First-principles data

Within DFT-PBEsol, CsRbBi2S4 (C2) is found to have a min. optical phonon freq. at Γ (imag. as negative) of 33.60 cm^-1, an average electronic part of the relative permittivity of 5.211 and a directionally averaged long-wavelength refractive index of 2.283.
Within PET-OMat-S (machine-learned potential), monoclinic TaV2N (C2/m) is found to have a min. optical phonon freq. at Γ (imag. as negative) of 168.3 cm^-1.
Within MACE-MPA-0 (machine-learned potential), C15 LaRh2 (Fd-3m) is found to have a min. optical phonon freq. at Γ (imag. as negative) of 76.29 cm^-1.
Within vdW-DF3-opt1, tetragonal Ca2Ag (I4/mcm) is found to have a min. optical phonon freq. at Γ (imag. as negative) of 14.60 cm^-1.
TiIr7 (Fm-3m) (-2% biaxial strain in the (001) plane) was studied in DFT (r2SCAN), where its min. optical phonon freq. at Γ (imag. as negative) equals 101.1 cm^-1.
Within DFT (r2SCAN), rhombohedral InAl3P2Sb2 (R3m) (biaxially strained by +1.5% in the (0001) plane) is found to have a min. optical phonon freq. at Γ (imag. as negative) of 45.50 cm^-1.
Within PET-OMAD-S (machine-learned potential), monoclinic In3GaN2SbP (Cm) is found to have a min. optical phonon freq. at Γ (imag. as negative) of 45.01 cm^-1.
Within DFT (r2SCAN), hexagonal Ba2Mg2Sb2O (P6_3/mmc) is found to have a min. optical phonon freq. at Γ (imag. as negative) of 36.45 cm^-1, an average lattice thermal conductivity at 300 K of 3.480 W m-1 K-1, a lattice thermal conductivity κ⊥ (normal to c) at 300 K of 3.815 W m-1 K-1, a phonon thermal conductivity along the c-axis at 300 K of 2.810 W m-1 K-1 and a Tr(κL)/3 at 300 K with zero isotopic mass variance of 3.532 W m-1 K-1.
tetragonal HfTi3P2 (I4mm) was studied in hybrid DFT (HSE06), where its min. optical phonon freq. at Γ (imag. as negative) equals 129.6 cm^-1.
Within AM05, trigonal Al2AsSb (P3m1) is found to have a min. optical phonon freq. at Γ (imag. as negative) of 54.32 cm^-1.
Within DFT (r2SCAN), RbCrF6 (R-3) is found to have a min. optical phonon freq. at Γ (imag. as negative) of -408.2 cm^-1.
Within rVV10, rhombohedral TiMoS4 (R3m) (-0.8% uniaxial strain parallel to [1-100]) is found to have a min. optical phonon freq. at Γ (imag. as negative) of 30.49 cm^-1.
MgPtO3 (Cmcm) was studied in DFT-PBEsol, where its min. optical phonon freq. at Γ (imag. as negative) equals 87.90 cm^-1, its average electronic part of the relative permittivity equals 7.160 and its directionally averaged long-wavelength refractive index equals 2.676.
tetragonal NiCuN (P4/nmm) (P = 12 GPa) was studied in DFT (r2SCAN) (remark: doubtful), where its min. optical phonon freq. at Γ (imag. as negative) equals 105.1 cm^-1.
Within DFT-PBEsol, trigonal Mg4Zn2S3Se3 (P3m1) is found to have a min. optical phonon freq. at Γ (imag. as negative) of 28.70 cm^-1, an average electronic part of the relative permittivity of 5.168 and a directionally averaged long-wavelength refractive index of 2.273.
Within MACE-MPA-0 (machine-learned potential), Ca2HfVN4 (P2/m) is found to have a min. optical phonon freq. at Γ (imag. as negative) of -202.2 cm^-1.
cubic SiC2N4 (Pn-3m) was studied in DFT (r2SCAN), where its min. optical phonon freq. at Γ (imag. as negative) equals -65.79 cm^-1.
K2SrCd2S4 (C2/m) (on the lattice of K2SrZn2S4) was studied in hybrid DFT (HSE06), where its min. optical phonon freq. at Γ (imag. as negative) equals 43.82 cm^-1.
Within MACE-MPA-0 (machine-learned potential), tetragonal Rb2CdGeO4 (I-4) is found to have a min. optical phonon freq. at Γ (imag. as negative) of 53.51 cm^-1.
tetragonal MgCu2SnTe4 (I-42m) was studied in WC, where its min. optical phonon freq. at Γ (imag. as negative) equals 45.82 cm^-1.
Within PBEsol+D3, trigonal RbLiTeF6 (P312) is found to have a min. optical phonon freq. at Γ (imag. as negative) of -60.69 cm^-1.
Within DFT (r2SCAN), tetragonal TiPt6Pd (P4/mmm) (biaxially strained by -1% in the (001) plane) is found to have a min. optical phonon freq. at Γ (imag. as negative) of 85.02 cm^-1.
When HgTe0.8Se0.2 (alloy, zincblende, F-43m) is measured, the thermal conductivity is 0.66 W/(m K) (polycrystal, 293 K, lattice part). Within DFT-PBEsol, tetragonal Hg5SeTe4 (I-4) is found to have a min. optical phonon freq. at Γ (imag. as negative) of 23.84 cm^-1, an average lattice thermal conductivity at 300 K of 1.439 W m-1 K-1, a lattice thermal conductivity κ⊥ (normal to c) at 300 K of 1.456 W m-1 K-1 and a Tr(κL)/3 at 300 K with zero isotopic mass variance of 1.441 W m-1 K-1.
Within DFT (r2SCAN), trigonal Cd3Zn3S4Se2 (P3m1) is found to have a min. optical phonon freq. at Γ (imag. as negative) of 27.33 cm^-1.
Within GFN1-xTB (tight binding), trigonal AlGa3P4 (P3m1) (+1.8% [0001]/[1-100] shear strain) is found to have a min. optical phonon freq. at Γ (imag. as negative) of 58.90 cm^-1.
Within hybrid DFT (HSE06), monoclinic AgTl2TaO4 (Cm) (in the KTl2TaO4 lattice) is found to have a min. optical phonon freq. at Γ (imag. as negative) of -29.75 cm^-1.
hexagonal tricobalt nitride was studied in PET-OMat-S (machine-learned potential), where its min. optical phonon freq. at Γ (imag. as negative) equals 136.3 cm^-1.
trigonal tantalum(IV) oxide (P-3m1) was studied in r2SCAN+D3(BJ), where its min. optical phonon freq. at Γ (imag. as negative) equals 326.8 cm^-1.
Within DFT (r2SCAN), monoclinic nickel trialuminide (C2/m) (+2% strain along the [100] axis, no transverse cell relaxation) is found to have a min. optical phonon freq. at Γ (imag. as negative) of 97.11 cm^-1.
hexagonal dicobalt silicide (P6_3/mmc) was studied in hybrid DFT (HSE06), where its min. optical phonon freq. at Γ (imag. as negative) equals 56.30 cm^-1.
Within DFT-PBEsol, CaLa2Ni4Ga2 (C2/m) is found to have a min. optical phonon freq. at Γ (imag. as negative) of 68.02 cm^-1.
trigonal LiIrTe2 (P-3m1) (+6.75% [11-20]/[1-100] shear strain) was studied in DFT-PBEsol, where its min. optical phonon freq. at Γ (imag. as negative) equals 139.7 cm^-1.